## K₂Na₄Fe₂O₅ (space group P4₂/mnm, no. 136)
r²SCAN+U shifted to the HSE06 gap results
refractive index at 589 nm (across c): 1.85
refractive index at 589 nm (along c): 1.81

## Li₃Nb₃MoRu₄Ge₄ (space group R3m, no. 160), temperature: 300
DFT (r2SCAN) results
lattice thermal conductivity along c at 300 K by the Boltzmann equation in r2SCAN: 15.25 W/(m K)
rise in the lattice thermal conductivity in r2SCAN at 300 K with one isotope of each element: 10.0 %

## Sc4O4S3 (space group Amm2)
DFT (r2SCAN) results
bulk modulus: 118 GPa

## YNaSSe (space group Cmmm)
MACE-MPA-0 (machine-learned potential) results
lowest optical phonon at the zone centre (negative if imaginary): 58.67 cm⁻¹

## Cd₂Si₂AsP₃ (space group C2, no. 5), hole transport
r²SCAN + SOC results
highest power factor over relaxation time (300 K): 24 ×10¹⁰ W/(m K² s)
highest power factor over relaxation time (600 K): 52 ×10¹⁰ W/(m K² s)
highest power factor over relaxation time (900 K): 67 ×10¹⁰ W/(m K² s)

## Ag₂HgGeS₄ (space group I4̄2m, no. 121)
DFT (r2SCAN) results
energy above hull: 11 meV/atom
cohesive energy: 3.03 eV/atom
density: 5.53 g/cm³
formation energy with spin-orbit coupling: -0.289 eV/atom
measured: Ag2HgGeS4 (orthorhombic): density 5.629 g/cm³ (calculated from X-ray cell)

## Hf₃Al₂N (space group P4₁32, no. 213)
DFT (r2SCAN) results
plasma frequency: 2.24 eV
rms Fermi velocity: 2.29 ×10⁵ m/s
resistivity times mean free path: 26.7 ×10⁻¹⁶ Ω m²
spin polarisation of current: 25 %

## Hf₃C₂N (space group I4/mmm, no. 139)
DFT (r2SCAN) results
remark: without LO-TO splitting
highest zone-center phonon: 635 cm-1